Simulation summary

Formula, Symmetry, System, Method, Remark, ω_max(Γ) [cm-1]
CHN, "I4mm, No. 107", 4 GPa, PET-OMAD-S+D3(BJ) (machine-learned potential), without LO-TO splitting, 3021
BaAu2GaGe, "I-4m2, No. 119", (110) plane strained biaxially by -1.5%, HSE06, without LO-TO splitting, 170
CaPdO3, "P63mc, No. 186", -, PBEsol, without LO-TO splitting, 652
shandite-type Ni3Sn2S2, R-3m, -, r2SCAN, without LO-TO splitting, 391